Calculated properties

compound	space group	functional	result
Ba-Sr-Zn compound BaSrZn	P4/nmm	r²SCAN+rVV10	rigidity modulus 11.4 GPa; elastic modulus 28.1 GPa; Poisson's ratio σ 0.23; calculated density 4.08 g/cm3; bulk modulus (K) 17.4 GPa; universal anisotropy index A^U 0.35
MoReS3Te	P3m1	HSE06+D3(BJ)	elastic stiffness coefficient c33 89.49 GPa; elastic stiffness coefficient c44 26.71 GPa; νH 0.225